Cs$_{3}$Pb$_{2}$I$_{5}$Br$_{2}$ (space group I4/mmm, #139) was studied in r2SCAN+rVV10, where its V$_{zz}$(Pb) equals -4.00 ×10²¹ V/m², its electric field gradient asymmetry η at the lead nucleus equals 0.00, its V$_{zz}$(Br) equals 13.6 ×10²¹ V/m², its electric field gradient asymmetry η at the bromine nucleus equals 0.00, its Br quadrupolar coupling magnitude equals 102 MHz and its Br NQR frequency ν$_{NQR}$ (highest line) equals 50.8 MHz.
Within r²SCAN, ordered HfNiCuIn$_{0.5}$Al$_{0.5}$ (space group P$\bar{4}$m2, #115) is found to have a V$_{zz}$(Ni) of 0.84 ×10²¹ V/m², an electric field gradient asymmetry η at the nickel nucleus of 0.61, a Ni quadrupolar coupling magnitude of 3.27 MHz, a Ni NQR frequency ν$_{NQR}$ (highest line) of 1.73 MHz, a V$_{zz}$(Cu) of 1.12 ×10²¹ V/m² and an electric field gradient asymmetry η at the copper nucleus of 0.54.
Within r²SCAN, Rh$_{2}$IrPd (space group R$\bar{3}$m, #166) is found to have a V$_{zz}$(Rh) of 0.46 ×10²¹ V/m², an electric field gradient asymmetry η at the rhodium nucleus of 0.00, a V$_{zz}$(Pd) of 3.18 ×10²¹ V/m², an electric field gradient asymmetry η at the palladium nucleus of 0.00, a Pd quadrupolar coupling magnitude of 50.8 MHz and a Pd NQR frequency ν$_{NQR}$ (highest line) of 15.2 MHz.
Li4TiSe4 (space group I-42m) was studied in r²SCAN, where its V$_{zz}$(Ti) equals 0.63 ×10²¹ V/m², its electric field gradient asymmetry η at the titanium nucleus equals 0.00, its Ti quadrupolar coupling magnitude equals 3.79 MHz, its Ti NQR frequency ν$_{NQR}$ (highest line) equals 0.812 MHz, its V$_{zz}$(Se) equals 0.66 ×10²¹ V/m² and its electric field gradient asymmetry η at the selenium nucleus equals 0.44.
Within r²SCAN, Y2Rh3PdGa4 (space group P-4m2) is found to have a V$_{zz}$(Y) of 2.87 ×10²¹ V/m², an electric field gradient asymmetry η at the yttrium nucleus of 0.29, a V$_{zz}$(Pd) of 7.81 ×10²¹ V/m², an electric field gradient asymmetry η at the palladium nucleus of 0.00, a Pd quadrupolar coupling magnitude of 125 MHz and a Pd NQR frequency ν$_{NQR}$ (highest line) of 37.4 MHz.
FrLiTe (space group P4/nmm, #129) was studied in r2SCAN+rVV10, where its V$_{zz}$(Te) equals 0.145 ×10²¹ V/m² and its electric field gradient asymmetry η at the tellurium nucleus equals 0.00.
Within r2SCAN+rVV10, C$_{12}$H$_{18}$F$_{12}$FeN$_{6}$Sb$_{2}$ (space group R$\bar{3}$, #148) is found to have a V$_{zz}$(N) of -4.38 ×10²¹ V/m², an electric field gradient asymmetry η at the nitrogen nucleus of 0.01, a N quadrupolar coupling magnitude of 2.17 MHz and a N NQR frequency ν$_{NQR}$ (highest line) of 1.63 MHz.
Within r²SCAN, BaAg6P2 (space group P4/mmm) is found to have a V$_{zz}$(Ba) of 0.68 ×10²¹ V/m², an electric field gradient asymmetry η at the barium nucleus of 0.00, a Ba quadrupolar coupling magnitude of 3.89 MHz, a Ba NQR frequency ν$_{NQR}$ (highest line) of 1.94 MHz, a V$_{zz}$(P) of 7.27 ×10²¹ V/m² and an electric field gradient asymmetry η at the phosphorus nucleus of 0.00.
Within r²SCAN, SmPdSb$_{2}$ (space group P4/nmm, #129) is found to have a V$_{zz}$(Pd) of 3.08 ×10²¹ V/m², an electric field gradient asymmetry η at the palladium nucleus of 0.00, a Pd quadrupolar coupling magnitude of 49.1 MHz and a Pd NQR frequency ν$_{NQR}$ (highest line) of 14.7 MHz.
Within r²SCAN, Hf2Ta5Fe6 (space group R-3m) is found to have a V$_{zz}$(Hf) of 0.35 ×10²¹ V/m², an electric field gradient asymmetry η at the hafnium nucleus of 0.00, a Hf quadrupolar coupling magnitude of 28.7 MHz, a Hf NQR frequency ν$_{NQR}$ (highest line) of 6.15 MHz, a V$_{zz}$(Fe) of -2.46 ×10²¹ V/m² and an electric field gradient asymmetry η at the iron nucleus of 0.03.
Ba4Y2Cu6O13 (space group Fmmm) was studied in r2SCAN+U, where its V$_{zz}$(Ba) equals 10.0 ×10²¹ V/m², its electric field gradient asymmetry η at the barium nucleus equals 0.39, its Ba quadrupolar coupling magnitude equals 57.1 MHz, its Ba NQR frequency ν$_{NQR}$ (highest line) equals 29.3 MHz, its V$_{zz}$(Y) equals -2.49 ×10²¹ V/m² and its electric field gradient asymmetry η at the yttrium nucleus equals 0.45.
Within r²SCAN, Ca$_{4}$PdAg (space group C2/c, #15) is found to have a V$_{zz}$(Pd) of -6.51 ×10²¹ V/m², an electric field gradient asymmetry η at the palladium nucleus of 0.66, a Pd quadrupolar coupling magnitude of 104 MHz, a Pd NQR frequency ν$_{NQR}$ (highest line) of 29.1 MHz, a V$_{zz}$(Ag) of 2.94 ×10²¹ V/m² and an electric field gradient asymmetry η at the silver nucleus of 0.15.